formula	space group	theory	result
Sc3GaInN5	Imm2	PBEsol	volume of the conventional unit cell 222.8 Å³; number of formula units Z 2
Nb₂CSi	Pmmn	PET-MAD-S 1.6 (machine-learned potential)	volume of the conventional unit cell 112.0 Å³; number of formula units Z 2; volume per atom 13.99 Å³